First-principles data

We ran revPBE on SrFeO2 (P4/mmm) (remark: other calculations of this phase find no net moment) and found that its total spin moment is 2.98 μB per formula unit. When Fe2IrRh3Pt3 (Cm) is calculated with HSE06 (remark: not the ground state), the total spin moment is 10.49 μB per formula unit. When LaCoBi2 (P4/nmm) is calculated with mBEEF (remark: another spin order may be lower), the total spin moment is 1.62 μB per formula unit. We ran r2SCAN on NaAg3F4 (Pm-3m) and found that its total spin moment is 0.00 μB per formula unit. We ran r²SCAN+rVV10 on AgCu2VTe4 (P-42m) and found that its total spin moment is 0.00 μB per formula unit. When rock-salt SnSe (Fm-3m) is calculated with r2SCAN, the total spin moment is 0.00 μB per formula unit. We ran RPBE on BaFeF4 (Cmc2_1) (remark: in its own antiferromagnetic order) and found that its total spin moment is 0.00 μB per formula unit. We ran PBEsol on Ir4ZnAl3 (Im-3m) and found that its total spin moment is 0.00 μB per formula unit. When LiPuBi (P6_3/mmc) is calculated with r2SCAN, the total spin moment is 6.0 μB per formula unit. We ran r2SCAN on Ti3VMn2C (F-43m) and found that its total spin moment is 2.68 μB per formula unit. We ran r2SCAN on filled skutterudite Co4SnSb12 and found that its total spin moment is 0.00 μB per formula unit. We ran HSEsol on NaMgBSe3 (Pnma) and found that its total spin moment is 0.00 μB per formula unit.